* SrNi4Si (space group P3): r2SCAN meta-GGA density 6.06 g/cm³, energy above competing phases 46 meV/atom, cohesive energy 4.47 eV/atom, states at Fermi level 0.71 per eV per atom